Computed values

ScTa2Al4 (I4/mmm, No. 139) was studied in HSE06, where its unit cell volume equals 247.1 Å³ and its number of atoms in the cell equals 14.
InMnGaF6 (P312, No. 149) was studied in LDA, where its cell volume V (Z = 1) equals 137.8 Å³.
Li2O (Fm-3m) was studied in PBE+D3(BJ), where its unit cell volume (12 atoms) equals 96.17 Å³.
Sc3Ni2Ag (P4/mmm, No. 123) was studied in PBEsol, where its unit-cell volume (Z = 1) equals 99.60 Å³ and its volume per atom equals 16.60 Å³.